Calculated properties

Crystal & Symmetry & System & Functional & Result & measured \\
\hline
tetragonal FePd$_3$ & No. 139 & - & DFT (r2SCAN) & energy above the convex hull 0.0 meV per atom; atomization energy per atom 4.40 eV atom⁻¹; density of states at the Fermi level 0.54 per eV per atom; band-structure Sommerfeld coefficient γ$_{band}$ 5.04 mJ/(mol K²); theoretical density 10.82 g/cm³ & FePd3 (Pm-3m): Sommerfeld coefficient 32.68 mJ/(mol K²) (atomically ordered alloy) \\
Ca2Nb2O7 & Cc & - & a learned potential, harmonic, at constant volume, without any electrons' part, on a structure that the potential relaxed and DFT didn't & harmonic phonon heat capacity at 298 K calculated with a machine-learned potential 212 J/(mol K) & Ca2Nb2O7 (phase not stated): heat capacity 218.1 J/(mol K) (298.15 K) \\
cubic La$_4$O & No. 221 & - & PBEsol, harmonic, at constant volume & constant-volume heat capacity at 298 K (PBEsol, harmonic approximation) 119.5 J/(mol K) & - \\
monoclinic Pd$_5$CuGe & No. 15 & - & DFT (r2SCAN) & energy above the convex hull 33 meV per atom; atomization energy per atom 4.30 eV atom⁻¹; density of states at the Fermi level 0.37 per eV per atom; band-structure Sommerfeld coefficient γ$_{band}$ 6.16 mJ/(mol K²); theoretical density 10.73 g/cm³ & - \\
tetragonal copper selenophosphate (Cu$_3$PSe$_4$) & No. 121 & - & DFT (r2SCAN) & C$_V$ at 50 K 68.0 J/(mol K); C$_V$ at 100 K 130.4 J/(mol K); C$_V$ at 200 K 174.4 J/(mol K); C$_V$ at 298 K 187.2 J/(mol K); C$_V$ at 600 K 196.0 J/(mol K); C$_V$ at 1000 K 198.4 J/(mol K) & - \\
double perovskite Cs$_2$AgInF$_6$ & - & - & r2SCAN, quasi-harmonic to first order, at constant pressure, with the electrons' part, if any & heat capacity at constant pressure at 300 K (r2SCAN) 235 J/(mol K) & - \\
ScMgGa4 & Immm & - & DFT (r2SCAN) & energy above the convex hull 31 meV per atom; atomization energy per atom 3.22 eV atom⁻¹; density of states at the Fermi level 0.35 per eV per atom; band-structure Sommerfeld coefficient γ$_{band}$ 4.92 mJ/(mol K²); theoretical density 5.45 g/cm³ & - \\
trigonal ZrTiVN$_3$ & No. 156 & -4.5% biaxial strain in the (11-20) plane, other dimensions held & PBEsol+DMFT & coefficient of the T-linear term in the electronic heat capacity 10.782 mJ/(mol K²) & - \\